Formula, Space group, Functional, Result
NbW, #221, PBE, unit cell volume (Z = 1) 33.98 Å³
Ga2Y5Zn, #140, r²SCAN, unit cell volume (32 atoms) 834.6 Å³
Zr3PtS4Se4, P3m1, HSE06+D3(BJ), unit cell volume (12 atoms) 259.9 Å³; volume per atom 21.65 Å³
Mg5S4Te, #160, MACE-MPA-0+D3(BJ) (machine-learned potential), unit cell volume (hexagonal axes) 729.4 Å³; number of formula units Z 3
Be2CdO4Zn, #6, MACE-MPA-0 (machine-learned potential), unit cell volume 81.33 Å³; number of atoms in the cell 8
AuPO4, C2/c, r2SCAN+D3(BJ)-ATM, unit cell volume 330.3 Å³; number of formula units Z 4
PdTe, F-43m, rSCAN, unit cell volume (Z = 4) 215.8 Å³
KNa2P, #59, r²SCAN, unit cell volume 223.8 Å³; number of atoms in the cell 8